Mg2PbO4 in Fd-3m was studied in hybrid DFT (HSE06), where its theoretical electronic band gap equals 2.26 eV.
Within SOGGA11-X, Mg3S2Se in R3m is found to have a theoretical electronic band gap of 5.79 eV.
Within DFT (r2SCAN), Y3NiIn3Sn2 in P-62m is found to have a theoretical electronic band gap of 0.00 eV.
Within hybrid DFT (HSE06), NiSnCl6 in P-31c is found to have a theoretical electronic band gap of 4.11 eV.
Within hybrid DFT (HSE06), CaAl2C2 in P-3m1 is found to have a theoretical electronic band gap of 1.60 eV.
PmZn3P3 in P63/mmc was studied in DFT (r2SCAN) (remark: 4f levels left out), where its theoretical electronic band gap equals 0.22 eV.
SrAu2CuGe in Imm2 was studied in DFT (PBEsol), where its theoretical electronic band gap equals 0.00 eV.
Within hybrid DFT (HSE06), CsLaTeBr2 in Cmcm is found to have a theoretical electronic band gap of 1.79 eV.